Computed values

Na6MnS4 (No. 186)
functional: r²SCAN and HSE06
remark: signs depend on the cell's orientation
piezoelectric stress coefficient e15: 0.14 C m⁻²
piezoelectric stress coefficient e31: 0.15 C m⁻²
piezoelectric stress coefficient e33: -0.35 C m⁻²

BaYAgTe3 (No. 63), potassium substitutional on barium (K_Ba)
functional: r²SCAN+rVV10 with HSE06 band edges
charge-state transition level (0/1-) referenced to the VBM: 0.02 eV
charge-state transition level (0/1-) under the CBM: 1.34 eV

C14H14CdN2O5S2 (No. 15)
functional: r²SCAN+rVV10
electron effective mass for density of states calculations: 2.9 m_e
conduction-band effective DOS at 300 K: 1.3e+20 per cm³
E_CB2 − E_CB1: 0.00 eV
effective mass of a hole (m*h): 11 m_e
hole density-of-states effective mass: 9.4 m_e
Nv at 300 K: 7.3e+20 per cm³

Ba2In15Bi2 (R-3m)
functional: DFT-r2SCAN
CIE L*: 90
CIELAB a* (+ red, − green): 1
CIELAB yellow-blue coordinate b*: -2
CIE 1976 a,b chroma: 2